First-principles data

r²SCAN predicts that Pd2Pt2Au3 [No. 12] has an absorption of a small sphere in water (400 to 700 nm) of 17 μm²/μm³ and an absorption of a small sphere in water (700 to 1350 nm) of 3.1 μm²/μm³.
r²SCAN predicts that Ba2MgPd2 [No. 12] has an absorption of a small sphere in water (400 to 700 nm) of 24 μm²/μm³ and an absorption of a small sphere in water (700 to 1350 nm) of 8.5 μm²/μm³.
r²SCAN predicts that CaRu2Al10 [No. 63] has an absorption of a small sphere in water (400 to 700 nm) of 9.6 μm²/μm³ and an absorption of a small sphere in water (700 to 1350 nm) of 4.1 μm²/μm³.
r²SCAN gives WRu5Ga4 [P4/mmm] an absorption of a small sphere in water (400 to 700 nm) of 12 μm²/μm³ and an absorption of a small sphere in water (700 to 1350 nm) of 7.5 μm²/μm³.
r²SCAN predicts that Sc2IrGa2 [No. 127] has an absorption of a small sphere in water (400 to 700 nm) of 15 μm²/μm³ and an absorption of a small sphere in water (700 to 1350 nm) of 5.9 μm²/μm³.
r2SCAN+rVV10 predicts that La2AgSb [No. 123] has an absorption of a small sphere in water (400 to 700 nm) of 18 μm²/μm³ and an absorption of a small sphere in water (700 to 1350 nm) of 7.3 μm²/μm³.
r²SCAN predicts that TiZnSn [No. 38] has an absorption of a small sphere in water (400 to 700 nm) of 12 μm²/μm³ and an absorption of a small sphere in water (700 to 1350 nm) of 5.2 μm²/μm³.
r²SCAN predicts that LaCo2Al [P63/mmc] has an absorption of a small sphere in water (400 to 700 nm) of 20 μm²/μm³ and an absorption of a small sphere in water (700 to 1350 nm) of 4.8 μm²/μm³.